| compound | space group | theory | result |
|---|---|---|---|
| monoclinic HfZrTi2S4Se4 | C2/m | rVV10 | unit cell volume 545.8 Å³; number of formula units Z 2; volume per atom 22.74 Å³ |
| rhombohedral Zn2InSbO6 | R3 | HSE | unit-cell volume (hexagonal axes, 30 atoms) 342.0 Å³; volume per atom 11.40 Å³ |
| tetragonal NbW2CrP2 | P4mm | GGA-PBE | unit cell volume (Z = 1) 87.69 Å³ |
| rhombohedral BaLa2Fe | R-3m | GGA-PBEsol | unit-cell volume (hexagonal axes, Z = 3) 407.6 Å³ |